DFT results

Crystal & Symmetry & Method & Result \\
\hline
La2Mo2O9 & P1 & r²SCAN & conventional cell volume 371.3 Å³; number of formula units Z 2 \\
Li2Cd2NAs & R3m & PBEsol & conventional cell volume (hexagonal axes, 18 atoms) 292.5 Å³ \\
AgNi2Sn & Fm-3m & LDA & conventional cell volume (Z = 4) 217.7 Å³ \\
double perovskite La2MnTiO6 & - & r2SCAN+U & conventional cell volume 255.8 Å³; number of atoms in the cell 20; volume per atom 12.79 Å³ \\
ordered Cd0.25Mg0.25Zn0.5Te & I-4 & LDA & conventional cell volume 482.8 Å³; number of atoms in the cell 16 \\
GeBiInTe4 & I-4m2 & PBEsol & conventional cell volume (14 atoms) 429.8 Å³ \\
SrZnSb2 & Pnma & PET-OMAD-S (machine-learned potential) & conventional cell volume 426.8 Å³; number of formula units Z 4; volume per atom 26.68 Å³ \\
TlInSiF6 & Fmm2 & r2SCAN+rVV10 & conventional cell volume 570.2 Å³; number of atoms in the cell 36 \\
MgSnCl6 & R-3 & MACE-MPA-0 (machine-learned potential) & conventional cell volume (hexagonal axes, Z = 3) 608.4 Å³ \\
ZrNi4Au4 & I4/mmm & PBEsol & conventional cell volume (18 atoms) 260.2 Å³ \\
Zn3Se2Te & P3m1 & r2SCAN0 & conventional cell volume 294.0 Å³; number of formula units Z 2 \\
CsVSSe2 & P-1 & r²SCAN & conventional cell volume 300.4 Å³; number of formula units Z 2; volume per atom 30.04 Å³ \\